First-principles data

formula, space group, functional, result
Ra₂La(CO₃)₃F, "P2₁/m, #11", r²SCAN, 2p orbital population per O atom (occupied states) 4.8; centroid of the occupied O 2p PDOS (E_VBM = 0) -3.16 eV; 2p orbital population per F atom (occupied states) 5.7; centroid of the occupied F 2p PDOS (E_VBM = 0) -3.32 eV
CsCO₃, "P2₁/c, #14", r²SCAN, 5p orbital population per Cs atom (occupied states) 6.0; centroid of the occupied Cs 5p PDOS (E_VBM = 0) -5.92 eV; 2p orbital population per C atom (occupied states) 1.4; centroid of the occupied C 2p PDOS (E_VBM = 0) -5.31 eV; 2p orbital population per O atom (occupied states) 4.6; centroid of the occupied O 2p PDOS (E_VBM = 0) -2.77 eV
intermetallic W₃Mo, "P4/mmm, #123", r²SCAN, 5d orbital population per W atom (occupied states) 4.9; W 5d-band center vs. E_F (occupied states) -3.17 eV; 4d orbital population per Mo atom (occupied states) 5.2; Mo 4d-band center vs. E_F (occupied states) -3.12 eV
Ca₂YSbO₆, "Pc, #7", r²SCAN, 2p orbital population per O atom (occupied states) 5.1; centroid of the occupied O 2p PDOS (E_VBM = 0) -1.59 eV
intermetallic Hf₂PdPt, "Pmn2₁, #31", r²SCAN, 5d orbital population per Hf atom (occupied states) 2.9; Hf 5d-band center vs. E_F (occupied states) -2.78 eV; 4d orbital population per Pd atom (occupied states) 9.1; Pd 4d-band center vs. E_F (occupied states) -4.09 eV; 5d orbital population per Pt atom (occupied states) 8.8; Pt 5d-band center vs. E_F (occupied states) -4.33 eV
lanthanum iron nickel phosphide (LaFeNiP₂), "I-4m2, #119", r²SCAN, 5d orbital population per La atom (occupied states) 2.2; 4f orbital population per La atom (occupied states) 0.2; La 4f-band center vs. E_F (occupied states) -1.94 eV; 3d orbital population per Fe atom (occupied states) 6.8; Fe 3d-band center vs. E_F (occupied states) -2.71 eV; 3d orbital population per Ni atom (occupied states) 8.9
hafnium tungsten ruthenium boride (Hf₂WRu₅B₂), "P4/mbm, #127", r²SCAN, 2p orbital population per B atom (occupied states) 2.5; B 2p-band center vs. E_F (occupied states) -4.55 eV
Ba₂CmMoO₆, "P-1, #2", r2SCAN+U, 5p orbital population per Ba atom (occupied states) 5.9; centroid of the occupied Ba 5p PDOS (E_VBM = 0) -12.58 eV; number of electrons in occupied 6d states per curium atom 1.3; occupied Cm 6d band center relative to the VBM -4.04 eV; number of electrons in occupied 5f states per curium atom 7.1; occupied Cm 5f band center relative to the VBM -1.68 eV
TlGa5I6, C2/m, r2SCAN+rVV10, 5p orbital population per I atom (occupied states) 5.1; centroid of the occupied I 5p PDOS (E_VBM = 0) -2.70 eV
C₅H₃BrOS, "P2₁/c, #14", r2SCAN+rVV10, 2p orbital population per C atom (occupied states) 2.7; centroid of the occupied C 2p PDOS (E_VBM = 0) -4.90 eV; 1s orbital population per H atom (occupied states) 0.7; centroid of the occupied H 1s PDOS (E_VBM = 0) -6.34 eV; 2p orbital population per O atom (occupied states) 4.6; centroid of the occupied O 2p PDOS (E_VBM = 0) -3.35 eV
Ba₂Pt₆SiSb, "C2/m, #12", r²SCAN, 5s orbital population per Sb atom (occupied states) 1.6; Sb 5s-band center vs. E_F (occupied states) -10.54 eV; 5p orbital population per Sb atom (occupied states) 3.6; Sb 5p-band center vs. E_F (occupied states) -4.15 eV
intermetallic Y₃Au₂Ga₇, "Cmmm, #65", r²SCAN, 4d orbital population per Y atom (occupied states) 2.1; Y 4d-band center vs. E_F (occupied states) -2.54 eV; 5d orbital population per Au atom (occupied states) 9.5; Au 5d-band center vs. E_F (occupied states) -5.74 eV; 4s orbital population per Ga atom (occupied states) 1.1; Ga 4s-band center vs. E_F (occupied states) -6.69 eV
intermetallic Mg₆GaBi₃, "Pbam, #55", r2SCAN+rVV10, 4s orbital population per Ga atom (occupied states) 1.7; Ga 4s-band center vs. E_F (occupied states) -6.39 eV; 4p orbital population per Ga atom (occupied states) 3.4; Ga 4p-band center vs. E_F (occupied states) -2.37 eV; 6s orbital population per Bi atom (occupied states) 1.9; Bi 6s-band center vs. E_F (occupied states) -11.31 eV
intermetallic NiAl, "C2/m, #12", r²SCAN, 3d orbital population per Ni atom (occupied states) 8.9; Ni 3d-band center vs. E_F (occupied states) -2.22 eV; 3p orbital population per Al atom (occupied states) 2.3; Al 3p-band center vs. E_F (occupied states) -3.90 eV
intermetallic MgAgAu₆, "P-6m2, #187", r²SCAN, 4d orbital population per Ag atom (occupied states) 9.9; Ag 4d-band center vs. E_F (occupied states) -4.53 eV; 5d orbital population per Au atom (occupied states) 9.8; Au 5d-band center vs. E_F (occupied states) -4.49 eV
ZnCoCm₂O₆, "R-3, #148", r2SCAN+U, 3d orbital population per Zn atom (occupied states) 9.9; centroid of the occupied Zn 3d PDOS (E_VBM = 0) -4.89 eV; 3d orbital population per Co atom (occupied states) 6.9; centroid of the occupied Co 3d PDOS (E_VBM = 0) -3.59 eV; number of electrons in occupied 6d states per curium atom 1.2; occupied Cm 6d band center relative to the VBM -3.09 eV
intermetallic Hf₆Zn₅Ga, "Immm, #71", r²SCAN, 4p orbital population per Ga atom (occupied states) 2.7; Ga 4p-band center vs. E_F (occupied states) -3.18 eV
magnesium nickel iron oxide (Mg₁₄NiFeO₁₆), "Pmmm, #47", r2SCAN+U, 3d orbital population per Ni atom (occupied states) 8.2; centroid of the occupied Ni 3d PDOS (E_VBM = 0) -3.77 eV; 3d orbital population per Fe atom (occupied states) 6.2; centroid of the occupied Fe 3d PDOS (E_VBM = 0) -3.37 eV; 2p orbital population per O atom (occupied states) 5.5; centroid of the occupied O 2p PDOS (E_VBM = 0) -3.85 eV
tetragonal LaVO₄, -, r²SCAN, 2p orbital population per O atom (occupied states) 4.7; centroid of the occupied O 2p PDOS (E_VBM = 0) -1.71 eV
RbMgPuSe3, Cmcm, r2SCAN+rVV10, 4p orbital population per Rb atom (occupied states) 6.0; centroid of the occupied Rb 4p PDOS (E_VBM = 0) -11.09 eV; 6d orbital population per Pu atom (occupied states) 2.1; 5f orbital population per Pu atom (occupied states) 5.3; centroid of the occupied Pu 5f PDOS (E_VBM = 0) -0.53 eV; 4p orbital population per Se atom (occupied states) 4.9
Zr₄Ti₂C₃Sb₃, "C2/c, #15", r²SCAN, 4d orbital population per Zr atom (occupied states) 3.0; 3d orbital population per Ti atom (occupied states) 2.8; Ti 3d-band center vs. E_F (occupied states) -2.40 eV; 2p orbital population per C atom (occupied states) 3.3; C 2p-band center vs. E_F (occupied states) -3.41 eV; 5s orbital population per Sb atom (occupied states) 1.6
Y6CuSe5, C2/m, r²SCAN, 4d orbital population per Y atom (occupied states) 2.2; 3d orbital population per Cu atom (occupied states) 9.6; Cu 3d-band center vs. E_F (occupied states) -3.44 eV; 4p orbital population per Se atom (occupied states) 4.6; Se 4p-band center vs. E_F (occupied states) -4.85 eV
aluminum technetium oxide (AlTc₃O₁₂), "R3c, #161", r²SCAN, 3p orbital population per Al atom (occupied states) 0.6; centroid of the occupied Al 3p PDOS (E_VBM = 0) -4.50 eV; 4d orbital population per Tc atom (occupied states) 4.2; centroid of the occupied Tc 4d PDOS (E_VBM = 0) -4.20 eV; 2p orbital population per O atom (occupied states) 4.7; centroid of the occupied O 2p PDOS (E_VBM = 0) -1.92 eV
bikitaite (Li₂Al₂Si₄O₁₁(OH)₂·H₂O), "P1, #1", r²SCAN, 2p orbital population per O atom (occupied states) 5.2; centroid of the occupied O 2p PDOS (E_VBM = 0) -3.21 eV